Simulation summary

PtS2 (space group R-3m) / r2SCAN+SOC (remark: The undoped crystal's own electrons and holes change the coefficient by 10 μV/K or more up to 10¹⁹ per cm³ at 900 K, and the second set's often at heavier doping and lower temperature too. Those values, of which some even have their sign reversed, hang on the gap, and on giving electrons and holes the same relaxation time. r2SCAN usually makes a gap too narrow. HSE06 gives these bands a gap of 1.55 eV) / undoped conductivity over relaxation time (600 K): 0.0018 ×10¹⁸ per Ω m s / undoped conductivity over relaxation time (900 K): 0.075 ×10¹⁸ per Ω m s
InTe (indium telluride) (space group R3m, rhombohedral) / HSE06+SOC / undoped conductivity over relaxation time (600 K): 0.00070 ×10¹⁸ per Ω m s / undoped conductivity over relaxation time (900 K): 0.025 ×10¹⁸ per Ω m s